Computed values

K2AgRhH6 (P-3m1); PET-OMAD-S (machine-learned potential); bulk modulus: 25 GPa
HfCoNiSi2 (I-4m2, tetragonal); DFT (r2SCAN); bulk modulus: 188 GPa